According to r2SCAN+rVV10, rhombohedral Tl$_{3}$U$_{3}$VSe$_{8}$ (thallium uranium vanadium selenide) (R-3m, rhombohedral) has an absolute value of the spin moment μ$_{S}$ at the U site (SOC included) of 2.14 Bohr magnetons, an absolute value of the spin moment μ$_{S}$ at the V site (SOC included) of 2.42 Bohr magnetons and a total spin mag. moment incl. SO coupling of 9.66 μB per formula unit. At the r2SCAN+U level, trigonal NaMgNpCl$_{6}$ (sodium magnesium neptunium chloride) (P-31c, trigonal) shows an absolute value of the spin moment μ$_{S}$ at the Np site (SOC included) of 3.58 Bohr magnetons and a total spin mag. moment incl. SO coupling of 3.88 μB per formula unit. At the r2SCAN meta-GGA level, NaCuPuS3 (Cmcm) shows an absolute value of the spin moment μ$_{S}$ at the Pu site (SOC included) of 3.90 Bohr magnetons and a total spin mag. moment incl. SO coupling of 3.86 μB per formula unit. According to r2SCAN+U, cubic Sr$_{2}$NbWO$_{6}$ (strontium niobium tungsten oxide) (Fm-3m, cubic) has an absolute value of the spin moment μ$_{S}$ at the W site (SOC included) of 1.22 Bohr magnetons.